{"compound": "Ta₈Cu₇Hg₂", "space_group": "I4/mmm", "method": "DFT (r2SCAN)", "net spin moment [Bohr magnetons per atom]": 0.00}
{"compound": "K₂ZnSnF₆", "space_group": "R3̄", "method": "DFT (r2SCAN)", "electron density-of-states effective mass [m₀]": 0.95, "conduction band effective density of states N_c at room temperature [cm⁻³]": 2.3e+19, "splitting between the lowest and second-lowest conduction bands [eV]": 1.76, "effective mass (holes) [m₀]": 1.3, "hole density-of-states effective mass [m₀]": 4.0, "N_V (300 K) [cm⁻³]": 2e+20}
{"compound": "Sr₃Ta₆Si₄O₂₆", "space_group": "P6̄2m", "method": "r2SCANh", "E_form [eV/atom]": -3.23}
{"compound": "TiGe", "space_group": "Pnma", "method": "DFT (PBEsol)", "net spin moment [Bohr magnetons per atom]": 0.00}
{"compound": "LaMg₅Ga₂", "space_group": "Immm", "method": "DFT (r2SCAN)", "average atomic basin volume of lanthanum from Bader analysis [Å³]": 27.4, "average atomic basin volume of magnesium from Bader analysis [Å³]": 11.6, "average atomic basin volume of gallium from Bader analysis [Å³]": 48.8}
{"compound": "Cu₄CrSe₄", "space_group": "I4̄2m", "method": "MGGAC", "electronic DOS in a window of about ±0.4 eV centered on the Fermi energy [states/eV per atom]": 0.399, "degree of spin polarisation around E_F [%]": 68.80, "maximum site-projected spin moment [μB]": 3.001}
{"compound": "MgIn₂Ge", "space_group": "P4/mmm", "method": "DFT (r2SCAN)", "interband contribution to ε_2 at 0.5 eV": 69, "interband contribution to ε_2 at 0.75 eV": 70, "interband contribution to ε_2 at 1 eV": 65, "interband contribution to ε_2 at 1.25 eV": 38, "interband contribution to ε_2 at 1.5 eV": 26, "interband contribution to ε_2 at 2 eV": 21}
{"compound": "Na3HgF7", "space_group": "Cm", "method": "hybrid DFT (HSE06)", "size of the largest magnetic moment inside any mercury atomic sphere [μB]": 0.56, "size of the largest magnetic moment inside any fluorine atomic sphere [μB]": 0.25}
{"compound": "BaAu₂SiSe₄", "space_group": "C222₁", "method": "r2SCANh", "atomic volume [Å³ per atom]": 27.5}
{"compound": "RbTmO₂", "space_group": "R3̄m", "system": "excess electron self-trapped as a small polaron", "method": "DFT (r2SCAN)", "remark": "no self-trapped carrier was found", "polaron binding energy [eV]": 0.00}
{"compound": "ScRh₂Ge", "space_group": "P4/mmm", "method": "DFT (r2SCAN)", "worst-axis ρ_0λ [×10⁻¹⁶ Ω m²]": 28.0}
{"compound": "CaLaIn", "space_group": "P6₃/mmc", "method": "DFT (r2SCAN)", "plasmonic quality factor −ε_1/ε_2 at 633 nm": 0.07, "solar absorptivity of the opaque material [%]": 45, "visible light transmittance of a 10 nm film [%]": 25, "spectral width of the hyperbolic regime [eV]": 0.00, "average interband contribution to Im(ε) in the 800–2500 nm range": 28}